Calculated properties

Compound, Symmetry, Theory, Unit cell volume (Z = 1) [Å³]
triclinic Er₂(C₂O₄)(HPO₃)₂·4H₂O, "P-1, No. 2", r2SCAN, 303.6